DFT results

According to HISS, MnHfBr6 (space group R-3) has a cell volume V (hexagonal axes) of 700.5 Å³, a number of atoms in the cell of 24 and a volume per atom of 29.19 Å³.
According to r2SCAN+rVV10, Bi3InS6 (space group R3m) has a cell volume V (hexagonal axes) of 756.0 Å³ and a number of atoms in the cell of 30.
According to PW91, α-Sn (space group Fd-3m) has a cell volume V of 294.7 Å³ and a number of atoms in the cell of 8.
According to LDA, MgHgGe2As3P (space group P1, no. 1) has a cell volume V of 191.4 Å³, a number of formula units Z of 1 and a volume per atom of 23.92 Å³.
At the r²SCAN level, LaAuOTe (space group P4/nmm, no. 129) shows a cell volume V of 176.8 Å³ and a number of atoms in the cell of 8.
According to HSE, Sr2Bi2O2Se3 (space group C2/m, no. 12) has a cell volume V of 446.4 Å³ and a number of atoms in the cell of 18.
According to r²SCAN, Y3Mg3RhPdCu (space group P-6, no. 174) has a cell volume V (9 atoms) of 190.1 Å³ and a volume per atom of 21.12 Å³.
At the LDA level, Ga2InAlP4 (space group P3m1, no. 156) shows a cell volume V of 169.3 Å³ and a number of formula units Z of 1.
According to GGA-PBEsol, Ti2RuRh (space group Fm-3m, no. 225) has a cell volume V (Z = 4) of 228.2 Å³ and a volume per atom of 14.26 Å³.
According to GGA-PBE, ordered Sn0.5Ge0.5Se (space group R-3m, no. 166) has a cell volume V (hexagonal axes) of 302.2 Å³ and a number of atoms in the cell of 12.
At the PET-OMAD-S (machine-learned potential) level, Bi2Sb2S3Te3 (space group Cm, no. 8) shows a cell volume V of 576.2 Å³, a number of formula units Z of 2 and a volume per atom of 28.81 Å³.
According to r2SCAN+rVV10, TlBiSe2 (space group R-3m, no. 166) has a cell volume V (hexagonal axes) of 354.2 Å³ and a number of formula units Z of 3.